Calculated properties

## Sr2OsO5 (space group C2/m)
r²SCAN results
magnetic moment: 0.00 μB per atom

## Na$_{3}$Fe$_{2}$O$_{5}$ (space group P1, no. 1)
r²SCAN results
magnetic moment: 0.10 μB per atom

## La$_{2}$FeAlO$_{6}$ (space group R$\bar{3}$, no. 148)
r²SCAN+U results
magnetic moment: 0.00 μB per atom

## AgBiCdSe3 (space group P3m1, no. 156)
r²SCAN results
magnetic moment: 0.00 μB per atom

## Ra$_{2}$YPaO$_{6}$ (space group I4/m, no. 87)
r²SCAN results
magnetic moment: 0.00 μB per atom

## elpasolite Cs$_{2}$KAlF$_{6}$
r²SCAN0 results
magnetic moment: 0.00 μB per atom

## cotunnite-type barium hydride
PBE results
magnetic moment: 0.00 μB per atom

## LaCoGe (space group P4/nmm, no. 129)
PBEsol results
remark: the magnetic order is undecided
magnetic moment: 0.12 μB per atom

## AuI2 (space group C2/m)
r²SCAN+D4 results
magnetic moment: 0.00 μB per atom

## Cs$_{2}$Sn$_{2}$IBr$_{5}$ (space group Pmc2$_{1}$, no. 26)
r²SCAN+rVV10 results
magnetic moment: 0.00 μB per atom

## NaNdTiO4 (space group P4/nmm)
r²SCAN results
remark: 4f moments left out
magnetic moment: 0.00 μB per atom

## BaZn$_{4}$Al$_{4}$ (space group F$\bar{4}$3m, no. 216)
r²SCAN results
magnetic moment: 0.00 μB per atom

## NaZr$_{2}$CO$_{2}$ (space group P$\bar{3}$m1, no. 164)
r²SCAN results
magnetic moment: 0.00 μB per atom

## SrNi$_{3}$O$_{6}$ (space group Cmcm, no. 63)
r²SCAN+rVV10 results
magnetic moment: 0.00 μB per atom

## TlAcSe$_{2}$ (space group P6$_{3}$/mmc, no. 194)
r²SCAN results
magnetic moment: 0.00 μB per atom

## LiCaFeN$_{2}$ (space group P2$_{1}$/c, no. 14)
r²SCAN results
magnetic moment: 0.00 μB per atom

## TaIrGe (space group F-43m)
PBEsol results
magnetic moment: 0.00 μB per atom

## Ti$_{3}$OsIr$_{2}$Ga$_{3}$ (space group P$\bar{6}$2m, no. 189)
r²SCAN results
magnetic moment: 0.00 μB per atom

## cesium hydrosulfide (space group Pmc2$_{1}$, no. 26)
r²SCAN results
magnetic moment: 0.00 μB per atom

## Bi$_{2}$ZnO$_{4}$ (space group Cmmm, no. 65)
optB86b-vdW results
magnetic moment: 0.00 μB per atom

## Al$_{5}$C$_{3}$N (space group P6$_{3}$mc, no. 186)
PBE results
magnetic moment: 0.00 μB per atom

## Ti$_{2}$Ta (space group P6/mmm, no. 191)
PBEsol results
magnetic moment: 0.00 μB per atom

## AgP2O6 (space group Pmc21)
r²SCAN results
magnetic moment: 0.00 μB per atom

## Mo$_{2}$O$_{6}$·H$_{2}$O (space group Cmc2$_{1}$, no. 36)
r²SCAN+rVV10 results
magnetic moment: 0.00 μB per atom